compound	space group	method	result
AlTiIrW	F-43m	vdW-DF-C09	conventional cell volume (16 atoms) 239.5 Å³; volume per atom 14.97 Å³
LaGaSi	C2/m	DFT (r2SCAN)	unit-cell volume 268.5 Å³; number of atoms in the cell 12; volume per atom 22.38 Å³
In4AlN3Sb2	R3m	PET-OMat-S (machine-learned potential)	cell volume V (hexagonal axes) 616.6 Å³; number of atoms in the cell 30; volume per atom 20.55 Å³
CaRbCsCl4	I4mm	DFT (LDA)	cell volume V 436.9 Å³; number of atoms in the cell 14
Ga2InBP4	R3m	MS1	unit-cell volume (hexagonal axes) 467.1 Å³; number of atoms in the cell 24
ScYLa2O6	P3m1	MACE-MPA-0 (machine-learned potential)	volume of the conventional unit cell (Z = 1) 144.8 Å³
FeOsTe4	P2/m	DFT (r2SCAN)	conventional cell volume 133.8 Å³; number of atoms in the cell 6
HgCd5Se6	P31m	DFT (r2SCAN)	volume of the unit cell (12 atoms) 348.7 Å³
AlAg2NaH6	Fm-3m	hybrid DFT (HSE06)	cell volume (Z = 4) 432.2 Å³
Ca3V10O25	P1	r²SCAN+U	cell volume V (76 atoms) 960.6 Å³
GaY4N5	R-3m	PET-MAD-S 1.6 (machine-learned potential)	cell volume (hexagonal axes) 407.6 Å³; number of formula units Z 3
Pd4CoIr7	C2	MACE-MPA-0 (machine-learned potential)	conventional cell volume 345.6 Å³; number of atoms in the cell 24; volume per atom 14.40 Å³
SnS	P213	DFT (r2SCAN)	conventional cell volume (8 atoms) 220.9 Å³; volume per atom 27.61 Å³
Al4SbAs3	P-43m	PET-OMAD-S (machine-learned potential)	volume of the conventional unit cell 195.0 Å³; number of atoms in the cell 8
NbTaSrBa3O9	P3m1	MACE-MPA-0 (machine-learned potential)	unit cell volume 243.7 Å³; number of atoms in the cell 15; volume per atom 16.25 Å³
In8NiCa2	P4/mmm	DFT (r2SCAN)	volume of the unit cell 258.8 Å³; number of formula units Z 1